Computed values

crystal; symmetry; method; remark; result
Ru2Pd2Be3Al; P4/mmm; r2SCAN meta-GGA; the magnetic order is undecided; total spin moment 0.00 μB per formula unit
LiMnRuBr6; P-31c; r2SCAN+U+rVV10; -; total magnetic moment 0.00 μB/formula unit
Cu2Sb-type MnAlGe; P4/nmm; HSE06 hybrid DFT; -; M_tot 3.57 μB per formula unit
SrZr(BO3)2; R-3; r2SCAN meta-GGA; -; net magnetic moment 0.00 μB per formula unit
monoclinic InSrNaO3; C2/m, no. 12; HSE06 hybrid DFT; -; total spin moment 0.00 μB/formula unit
TlBi3Te2I6; R-3m; r2SCAN+rVV10; -; net moment per formula unit 0.00 μB
orthorhombic HgCuCl3; C222_1, no. 20; r2SCAN+rVV10; -; total spin moment 0.00 μB/formula unit
orthorhombic SbSe; Pbcm, no. 57; r2SCAN+rVV10; -; total spin moment 0.00 μB/formula unit
orthorhombic CoLi2S2; I2_12_12_1, no. 24; r2SCAN meta-GGA; -; magnetic moment per formula unit 0.00 μB
monoclinic MnYLaBaO6; P2_1, no. 4; r2SCAN+U; -; magnetic moment 0.00 μB/formula unit
monoclinic HfMnAg2Se4; Pm, no. 6; r2SCAN+rVV10; -; net moment 0.00 μB/formula unit
NbCu2; Fd-3m; r2SCAN-L; "doubtful: the cell isn't fully relaxed; another spin order may be lower"; net magnetic moment 1.22 μB per formula unit
monoclinic NiSiO3; C2/c, no. 15; r2SCAN+U; -; net magnetic moment 0.00 μB/formula unit
rhombohedral CuNa7F9; R3m, no. 160; r2SCAN meta-GGA; -; total magnetic moment per formula unit 0.00 μB
tetragonal AlNiCo2; P4/mmm, no. 123; DFT (PBEsol); other calculations of this phase find no net moment; net magnetic moment 2.80 μB per formula unit
orthorhombic Ni3Fe2Mn2; Imm2, no. 44; DFT (PBEsol); "doubtful; another spin order may be lower"; magnetic moment per formula unit 1.56 μB